First-principles data

HSE06 run on CdZn3Se3Te (No. 8) finished: unit-cell volume = 416.2 Å³, number of formula units Z = 2, volume per atom = 26.01 Å³
Stillinger-Weber (force field) run on Zn4Te3Se (P-43m) finished: volume of the conventional unit cell = 215.1 Å³, number of atoms in the cell = 8
BEEF-vdW run on LiCa4B3N6 (No. 229) finished: unit cell volume (28 atoms) = 366.5 Å³
PET-MAD-S 1.6+D3(BJ) (machine-learned potential) run on SbPS (No. 1) finished: unit cell volume = 158.8 Å³, number of formula units Z = 2
r²SCAN run on VO (Pmmn) finished: conventional cell volume = 38.88 Å³, number of formula units Z = 2
PET-MAD-S 1.6 (machine-learned potential) run on ordered Na0.5Li0.5BiF6 (No. 166) finished: cell volume V (hexagonal axes, 48 atoms) = 850.7 Å³
MACE-MPA-0 (machine-learned potential) run on Mn (P63/mmc) finished: volume of the conventional unit cell = 44.47 Å³, number of atoms in the cell = 4
r²SCAN+rVV10 run on ZnSnO (P3m1) finished: cell volume V = 201.8 Å³, number of formula units Z = 4, volume per atom = 16.82 Å³
PBE run on L10 manganese aluminum finished: volume of the unit cell (2 atoms) = 26.42 Å³
r²SCAN run on cadmium telluride finished: volume of the conventional unit cell = 282.4 Å³, number of atoms in the cell = 8
PET-MAD-S 1.6 (machine-learned potential) run on Hf3Se4 (No. 2) finished: unit-cell volume (Z = 1) = 153.1 Å³
PET-OMat-S (machine-learned potential) run on LuPt2Si2 (I4/mmm) finished: volume of the conventional unit cell = 169.8 Å³, number of atoms in the cell = 10
SevenNet-0 (machine-learned potential) run on MgGa2Se4 (P-42m) finished: volume of the conventional unit cell = 184.2 Å³, number of atoms in the cell = 7
WC run on Mg3ZnS4 (No. 166) finished: cell volume V (hexagonal axes) = 418.2 Å³, number of formula units Z = 3
r²SCAN run on SnGe5N8 (No. 166) finished: cell volume V (hexagonal axes) = 440.6 Å³, number of formula units Z = 3
r²SCAN+rVV10 run on Ca2CdBiSb (No. 36) finished: unit cell volume (20 atoms) = 598.8 Å³